Simulation summary

Cs2RbSbF6 (I4/m); PET-OMat-S (machine-learned potential); cell volume (20 atoms): 472.1 Å³
La3SbTe2 (Immm, No. 71); HISS+SOC; cell volume: 409.9 Å³; number of atoms in the cell: 12
Al3In5P7As (Cm, No. 8); PET-OMAD-S (machine-learned potential); cell volume (32 atoms): 758.8 Å³; volume per atom: 23.71 Å³
Ge3Si (P3m1, No. 156); GFN1-xTB (tight binding); cell volume (4 atoms): 94.90 Å³
TaMnSr4O8 (Cmmm, No. 65); PBE+U; cell volume: 409.4 Å³; number of atoms in the cell: 28; volume per atom: 14.62 Å³
Hf2SiN4 (Cc, No. 9); GGA-PBE; cell volume (28 atoms): 328.8 Å³
Ag2O (Pnma, No. 62); r²SCAN; cell volume (12 atoms): 172.9 Å³
Cs4Mn3V4O15 (R3); r2SCAN+U; cell volume (hexagonal axes): 1538 Å³; number of atoms in the cell: 78